According to DFT (r2SCAN), SrPd5P3 (Cmcm) has a volume of the conventional unit cell of 612.0 Å³ and a number of atoms in the cell of 36.
At the hybrid DFT (HSE06) level, MgNbFeAl (F-43m) shows a unit cell volume of 226.4 Å³, a number of formula units Z of 4 and a volume per atom of 14.15 Å³.
At the hybrid DFT (HSE06) level, rock salt GeSe (remark: doubtful: the cell's symmetry or starting geometry may have kept it from a lower structure) shows a unit cell volume of 177.0 Å³ and a number of atoms in the cell of 8.
According to PET-OMat-S (machine-learned potential), Hf3Si2 (P4/mbm) has a unit cell volume of 181.0 Å³ and a number of formula units Z of 2.
According to MACE-MPA-0 (machine-learned potential), Ru5Cu (P-6m2) has a cell volume of 82.14 Å³, a number of formula units Z of 1 and a volume per atom of 13.69 Å³.
At the PBE+U level, CdCr4O7 (C2/c) shows a cell volume of 686.4 Å³, a number of atoms in the cell of 48 and a volume per atom of 14.30 Å³.
According to r2SCAN+rVV10, C16H23N3O5 (P1) has a unit cell volume of 396.7 Å³, a number of formula units Z of 1 and a volume per atom of 8.440 Å³.
According to DFT (r2SCAN), Tb4Fe2Ni2C4H (P42/mmc) has a cell volume of 373.4 Å³ and a number of atoms in the cell of 26.
According to DFT (r2SCAN), NiPdPtGa (Pmmm) has a volume of the conventional unit cell (4 atoms) of 54.56 Å³ and a volume per atom of 13.64 Å³.
At the DFT (PBEsol) level, SbB3N4 (Cm) shows a conventional cell volume of 156.2 Å³ and a number of formula units Z of 2.
According to DFT (r2SCAN), NaCu9Si3 (C2/m) has a cell volume V of 330.7 Å³ and a number of atoms in the cell of 26.
At the DFT (r2SCAN) level, SrTiO3 (R3m) shows a volume of the unit cell (hexagonal axes, Z = 3) of 179.4 Å³ and a volume per atom of 11.96 Å³.
At the SevenNet-0 (machine-learned potential) level, KLaTi2O6 (Amm2) shows a cell volume (20 atoms) of 246.7 Å³.
According to DFT (r2SCAN), CrNi6Sn (P-6m2) has a unit cell volume of 94.80 Å³ and a number of formula units Z of 1.
According to DFT (r2SCAN), CaEuNH (R-3m) has a conventional cell volume (hexagonal axes, Z = 6) of 396.2 Å³ and a volume per atom of 16.51 Å³.
At the r2SCAN+SOC level, InGa2Al3N6 (P3m1) shows a unit cell volume of 138.5 Å³, a number of formula units Z of 1 and a volume per atom of 11.54 Å³.